{"formula": "C12H13NO3RuSi", "sg": "P-1", "xc": "r2SCAN+rVV10", "convex hull distance ΔE_hull [meV atom⁻¹]": 320, "energy of cohesion [eV atom⁻¹]": 4.98, "ρ [g/cc]": 1.73}
{"formula": "AuBa2P", "sg": "#225", "xc": "r2SCAN+rVV10", "convex hull distance ΔE_hull [meV atom⁻¹]": 33, "energy of cohesion [eV atom⁻¹]": 4.01, "ρ [g/cc]": 6.97, "energy of formation including the spin-orbit interaction [eV atom⁻¹]": -1.038}
{"formula": "TlMnSnBr5", "sg": "C2/c", "xc": "r2SCAN+U+rVV10", "convex hull distance ΔE_hull [meV atom⁻¹]": 88, "ρ [g/cc]": 4.65, "energy of formation including the spin-orbit interaction [eV atom⁻¹]": -0.924}
{"formula": "Bi2(O2)F6", "sg": "P21/c", "xc": "r2SCAN", "convex hull distance ΔE_hull [meV atom⁻¹]": 95, "energy of cohesion [eV atom⁻¹]": 3.55, "ρ [g/cc]": 6.18, "energy of formation including the spin-orbit interaction [eV atom⁻¹]": -1.884}
{"formula": "TiMnCu2S4", "sg": "#121", "xc": "r2SCAN", "convex hull distance ΔE_hull [meV atom⁻¹]": 36, "energy of cohesion [eV atom⁻¹]": 4.39, "ρ [g/cc]": 3.86}
{"formula": "Ag2BaSiTe2Se2", "sg": "#5", "xc": "r2SCAN+rVV10", "convex hull distance ΔE_hull [meV atom⁻¹]": 47, "energy of cohesion [eV atom⁻¹]": 3.73, "ρ [g/cc]": 5.79, "energy of formation including the spin-orbit interaction [eV atom⁻¹]": -0.747}
{"formula": "CuCsSe4", "sg": "#19", "xc": "r2SCAN+rVV10", "convex hull distance ΔE_hull [meV atom⁻¹]": 0.0, "energy of cohesion [eV atom⁻¹]": 3.13, "ρ [g/cc]": 4.95}